## WFe (space group Cmmm)
r²SCAN results
magnetic polarization (J = μ_0M) from r2SCAN: 0.00 T

## Fe2Ni7 (space group P-31m, no. 162)
r²SCAN results
magnetic polarization (J = μ_0M) from r2SCAN: 1.28 T
anisotropy field μ0H_A (self-consistent r2SCAN): 1.16 T
theoretical limit of the maximum energy product (self-consistent r2SCAN): 324 kJ/m³
κ (magnetic hardness, r2SCAN, self-consistent): 0.68